Calculated properties

formula	space group	system	functional	remark	result
Mg5Se4S	Immm	interstitial Mg, in the growth that favours it most	r2SCAN with HSE06 band edges	further charges may be stable	defect formation energy at mid-gap 1.41 eV
monoclinic Bi1 Sc3 Se1 Te5	Cm	-	r2SCAN+rVV10	without LO-TO splitting	ω_max(Γ) 259 cm⁻¹
hexagonal B2 Ba3 O12 Ti3	P-62m	holes	HSE06 + spin-orbit coupling	The holes are so heavy that they may hop rather than move in bands, which the calculation assumes	thermoelectric power at 900 K and a carrier density of 1e+18 cm⁻³ 842 μV K⁻¹; thermoelectric power at 900 K and a carrier density of 1e+19 cm⁻³ 644 μV K⁻¹; thermoelectric power at 900 K and a carrier density of 1e+20 cm⁻³ 445 μV K⁻¹; thermoelectric power at 900 K and a carrier density of 1e+21 cm⁻³ 246 μV K⁻¹
rhombohedral Bi(0001) contact to trigonal CaMg2As2(0001)	-	-	r2SCAN+rVV10 with HSE06 band edges	this method failed a lab check: a barrier's change between two metals on one substrate	n-type Schottky barrier height 1.62 eV; p-type Schottky barrier height 0.22 eV
Ca2Pt3Ga4Si	P-4m2	-	r²SCAN	-	d_NN(Pt–Ga) 2.49 Å; d_NN(Ga–Si) 2.55 Å; d_NN(Ca–Ga) 3.16 Å
tetragonal Cs1 K1 Mg4 P4 Rb2	I4mm	(100)-plane biaxial strain: +1%	LDA	-	average volume per atom 26.1 A^3/atom
monoclinic Pt2 S4 Sr1	P21/m	(010)-oriented surface, terminated by half a plane of PtS2 over SrPtS2, PtS2 and SrPtS2	r²SCAN	-	occupied surface-state energy relative to the VBM 0.31 eV; depth of empty surface states below the conduction band minimum 0.25 eV; tensile surface stress τ averaged over in-plane directions 0.2 N/m
ilmenite-type CaPbO3	R-3	-	r2SCAN+rVV10	-	average volume per atom 14.3 A^3/atom